## K₂CN₂ (C2/m)
DFT (r2SCAN) results
ε(0): 6

## Yb2(SeO4)3 (P21/c)
DFT (r2SCAN) results
abs(m_spin) on Yb (SOC): 0.87 μB
total spin magnetization with SOC: 1.83 μB per formula unit